compound; space group; theory; ρ [g/cm³]; mean NN distance [Å]; length of lattice vector a [Å]; b-axis lattice constant [Å]; lattice parameter c [Å]; cell angle beta (conventional cell) [degrees]
RbKPdBr3Cl; Pm; hybrid DFT (HSE06); 3.355; 2.673; 7.406; 4.433; 7.637; 92.55